Simulation summary

Q: What does MACE-MPA-0 (machine-learned potential) give for tetragonal Pt2 Sc1 Si2 in I4/mmm, no. 139?
A: The unit-cell volume (10 atoms) is 162.3 Å³.

Q: What does SCAN+rVV10 give for BaAuAgGe2 in I-4m2?
A: The volume of the conventional unit cell is 220.8 Å³, the number of atoms in the cell is 10 and the volume per atom is 22.08 Å³.

Task: estimate the DFT-r2SCAN result for orthorhombic Ir1 Mn1 Si1 in Pnma, no. 62.
Answer: volume of the conventional unit cell 170.8 Å³ and number of atoms in the cell 12

Task: estimate the PET-OMat-S (machine-learned potential) result for monoclinic C8 Hf1 Zr7 in C2/m, no. 12.
Answer: unit-cell volume 415.7 Å³ and number of atoms in the cell 32

Task: estimate the HSE12s result for rhombohedral Cd4 Hg1 S1 Se4 in R3m, no. 160.
Answer: conventional cell volume (hexagonal axes) 848.3 Å³ and number of formula units Z 3

Task: estimate the DFT-PBEsol result for trigonal Pd2 Pt1 in P3̄m1, no. 164.
Answer: unit cell volume (Z = 1) 44.07 Å³

Q: What does DFT-r2SCAN give for Nb4AsP3 in Pmm2?
A: The volume of the unit cell is 130.9 Å³ and the number of formula units Z is 1.

Q: What does MACE-MPA-0 (machine-learned potential) give for trigonal Al2 As3 Ga3 N3 Sb1 in P31m, no. 157?
A: The cell volume V (Z = 1) is 214.9 Å³.

Task: estimate the DFT-r2SCAN result for orthorhombic Fe1 Ni1 Si1 in Pnma, no. 62.
Answer: unit cell volume 136.7 Å³ and number of formula units Z 4

Task: estimate the r2SCAN+rVV10 result for rhombohedral S6 Tb3 Y1 in R3̄, no. 148.
Answer: cell volume (hexagonal axes, Z = 6) 1540 Å³

Q: What does DFT-PBEsol give for tetragonal Ag1 Ba1 Hf1 K1 S4 in P4̄2c, no. 112?
A: The unit-cell volume (16 atoms) is 424.7 Å³.

Task: estimate the PET-OMat-S (machine-learned potential) result for tetragonal Ba1 Hf2 O6 Sr1 in P4/mmm, no. 123.
Answer: unit cell volume 144.9 Å³ and number of formula units Z 1

Task: estimate the r2SCAN+rVV10 result for BaTiSe2S in Cmc21.
Answer: conventional cell volume (20 atoms) 497.6 Å³

Q: What does DFT-r2SCAN give for orthorhombic Pd2 Sc2 Zn1 in Immm, no. 71?
A: The cell volume (10 atoms) is 179.8 Å³.

Q: What does DFT-HSE06 give for monoclinic Cl2 Hg1 Mn1 in C2/m, no. 12 (remark: doubtful: it relaxed to a cell whose proportions differ from the given one's by over 8%)?
A: The volume of the conventional unit cell (Z = 2) is 251.8 Å³ and the volume per atom is 31.47 Å³.

Task: estimate the r2SCAN+rVV10 result for trigonal Li1 S2 V1 in P3̄m1, no. 164.
Answer: unit cell volume (Z = 1) 62.12 Å³